Formula	Symmetry	Functional	Remark	Result
Cs2BaPa2O7	I4/mmm	r2SCAN meta-GGA	-	net magnetic moment 0.00 μB per formula unit
C10H24N2NiO6	C2, monoclinic	SCAN	-	total magnetic moment 2.00 μB per formula unit
Ga4MnPt5	P4/mmm, tetragonal	BEEF-vdW	another spin order may be lower	net magnetic moment 4.25 μB per formula unit
AsIrO4	I41md, tetragonal	MS-B86bl	-	total magnetic moment 0.23 μB per formula unit
Mn3O8Ta2	I41/a, tetragonal	DFT-LDA	in its own antiferromagnetic order	net moment per formula unit 0.00 μB
AlMo4Se8	R3m, rhombohedral	SCAN	another spin order may be lower	total spin moment 1.00 μB/formula unit
CrMnSb2O8	Cmmm	optPBE-vdW	other calculations of this phase find no net moment	net magnetic moment 6.88 μB per formula unit
AgBiHf2O6	Pmc21, orthorhombic	r2SCAN meta-GGA	-	magnetic moment per formula unit 0.00 μB